Calculated properties

1. Re/SiGe(001): r²SCAN with HSE06 band edges ΦBn 0.659 eV, ΦBp 0.375 eV
2. YAlSi (space group Cmcm), (001) surface, ending in Al over YSi: DFT-r2SCAN work function 4.32 eV
3. monoclinic KBiO2 (space group C2/c, no. 15): DFT-r2SCAN ρ_calc 6.08 g/cm³, energy relative to competing phases -42 meV atom⁻¹, cohesive energy per atom 3.70 eV atom⁻¹
4. monoclinic Al2TiBr8 (space group C2/c, no. 15): r²SCAN+U+rVV10 band gap pressure coefficient -68.0 meV/GPa, calculated dE_g/d ln V 0.78 eV, calculated dE_g^dir/d ln V 0.55 eV, d ln μ/d ln V of the magnetic moment μ 0.00, modulus of hydrostatic compression 11.5 GPa
5. GaAlSe3 (space group Cc), holes: r²SCAN+SOC maximum PF/τ at 300 K 14 ×10¹⁰ W/(m K² s), maximum PF/τ at 600 K 24 ×10¹⁰ W/(m K² s), maximum PF/τ at 900 K 29 ×10¹⁰ W/(m K² s)
6. NiSn4 (space group Fddd): DFT-r2SCAN principal EFG component Vzz at the Ni site -1.30 ×10²¹ V/m², EFG asymmetry parameter η at the Ni site 0.83, magnitude of e²qQ/h at the Ni site 5.09 MHz, highest NQR transition frequency for Ni 2.82 MHz, principal EFG component Vzz at the Sn site -11.0 ×10²¹ V/m², EFG asymmetry parameter η at the Sn site 0.55
7. monoclinic Ti2W4Al3C3 (space group C2/c, no. 15): DFT-r2SCAN formation energy -0.35 eV atom⁻¹
8. NdZn5 (space group P6/mmm): DFT-r2SCAN TCR at 300 K 0.35 % per K, resistivity ρ at T = 77 K 5.3 uOhm cm, ρ_wire (8 nm, 300 K, best of three axes) 30 uOhm cm, current-weighted electron mean free path at 300 K 6.8 nm, Drude lifetime τD at T = 300 K 8.6 fs, electronic heat conductivity λe at 300 K by the Wiedemann–Franz–Lorenz law 27 W/m-K
9. monoclinic barium orthosilicate (space group P2_1/m, no. 11): DFT-r2SCAN elastic tensor component C11 87.9 GPa, elastic tensor component C12 38.3 GPa, elastic tensor component C13 35.6 GPa, elastic tensor component C22 88.6 GPa, elastic tensor component C23 34.2 GPa, elastic tensor component C33 64.3 GPa
10. monoclinic Ba5BiAt5 (space group C2/m, no. 12): r²SCAN+rVV10 occupation n_5p per Ba atom 5.9, mean energy of the filled barium 5p states measured from the Fermi level -15.28 eV, occupation n_6s per Bi atom 1.8, mean energy of the filled bismuth 6s states measured from the Fermi level -10.69 eV, occupation n_6p per Bi atom 4.9, mean energy of the filled bismuth 6p states measured from the Fermi level -2.21 eV
11. hexagonal V4ZnC2S (space group P-6m2, no. 187): DFT-r2SCAN occupation n_3d per V atom 4.0, mean energy of the filled vanadium 3d states measured from the Fermi level -2.88 eV, occupation n_3d per Zn atom 10, mean energy of the filled zinc 3d states measured from the Fermi level -7.01 eV, occupation n_2p per C atom 3.3, mean energy of the filled carbon 2p states measured from the Fermi level -4.70 eV
12. YCu3As2 (space group P-3m1): DFT-HSE06 near-Fermi-level density of states (DOS, window half-width ≈ 0.4 eV) 0.046 states/eV per atom
13. orthorhombic FrNbS3 (space group Pnma, no. 62): r²SCAN+rVV10 calculated energy band gap 1.30 eV
14. orthorhombic LaAuSe2 (space group Pnnm, no. 58): DFT-r2SCAN volume per atom 28.7 Å3/atom
15. inverse perovskite Sc3InC: r²SCAN+SOC (remark: The undoped crystal's own electrons and holes change the coefficient by 10 μV/K or more up to 10²⁰ per cm³ at 300 K, up to 10²⁰ at 600 K and up to 10²¹ at 900 K, and the second set's often at heavier doping and lower temperature too. Those values, of which some even have their sign reversed, hang on the overlap, and on giving electrons and holes the same relaxation time. r2SCAN can close a real gap. HSE06 gives these bands no gap) undoped Seebeck coefficient at 300 K -38 μV K⁻¹, undoped Seebeck coefficient at 600 K -25 μV K⁻¹, undoped Seebeck coefficient at 900 K -11 μV K⁻¹
16. cubic Cs2NaNF6 (space group Fm-3m, no. 225), P = 6 GPa: DFT-HSE06 volume per atom 14.3 Å3/atom
17. monoclinic Co4Ni4Ir (space group C2/m, no. 12): DFT-r2SCAN net magnetization 1.29 T, spin polarization at EF -69 %
18. triclinic Ti3Se5 (space group P-1, no. 2): DFT-r2SCAN ρ_calc 5.26 g/cm³
19. rhombohedral CaCu2Al(11-20) (space group R3m, no. 160), film thickness 4.2 Å: rev-vdW-DF2 work function 3.86 eV
20. CuCo4 (space group I4/m): PET-OMat-S (machine-learned potential) GH 78.16 GPa, E_Hill 204.7 GPa, C11 268.7 GPa, C12 125.5 GPa, C13 145.5 GPa, C33 239.6 GPa
21. tetragonal bismuth oxysulfide (space group I4/mmm, no. 139): r²SCAN+rVV10 ρ_calc 9.16 g/cm³, cohesive energy per atom 3.89 eV atom⁻¹
22. tetragonal ordered CdTe0.2S0.8 (space group I-4m2, no. 119), electron trapped by its own lattice distortion: r²SCAN+rVV10 (remark: no self-trapped carrier was found) energy gain of the trapped state over the delocalized state 0.00 eV
23. Sr2ZnIrO6 (space group I4/m): r²SCAN+rVV10 maximum magnetic moment on an individual atom 1.13 μ_B, net magnetization 0.00 T, E(lowest non-FM order) − E(FM) -53 meV per magnetic atom
24. hexagonal Zr3FeAl3Sn2 (space group P-62m, no. 189): DFT-r2SCAN d ln μ/d ln V of the magnetic moment μ 3.09, modulus of hydrostatic compression 108 GPa
25. Re3N (space group P-6m2): DFT-r2SCAN calculated energy band gap 0.00 eV
26. monoclinic PZT 75/25 (space group Cm, no. 8), p-type transport: HSE06+SOC (S²σ/τ)_max at T = 300 K subject to abs(S) ≥ 100 μV/K 11 ×10¹⁰ W/(m K² s)
27. triclinic Hg2CdMnO6 (space group P-1, no. 2): r²SCAN+U principal EFG component Vzz at the Cd site -4.49 ×10²¹ V/m², EFG asymmetry parameter η at the Cd site 0.77, principal EFG component Vzz at the Mn site 8.66 ×10²¹ V/m², EFG asymmetry parameter η at the Mn site 0.22, magnitude of e²qQ/h at the Mn site 69.1 MHz, highest NQR transition frequency for Mn 20.5 MHz
28. cubic Ti3GaC (space group Pm-3m, no. 221): DFT-r2SCAN volume per atom 14.3 Å3/atom
29. orthorhombic KLi2F3 (space group Immm, no. 71): DFT-PBEsol me* 0.64 m_0
30. monoclinic Y6SiSe5 (space group C2/m, no. 12): DFT-r2SCAN ρλ product along the least favorable axis 21.8 ×10⁻¹⁶ Ω m²
31. tetragonal La2Cu3ZnGa4 (space group P-4m2, no. 115): DFT-r2SCAN elastic tensor component C11 166 GPa, elastic tensor component C12 31.6 GPa, elastic tensor component C13 73.4 GPa, elastic tensor component C33 126 GPa, elastic tensor component C44 56.9 GPa, elastic tensor component C66 36.0 GPa
32. hexagonal VWRu6 (space group P-6m2, no. 187): DFT-HSE06 near-Fermi-level density of states (DOS, window half-width ≈ 0.4 eV) 0.958 states/eV per atom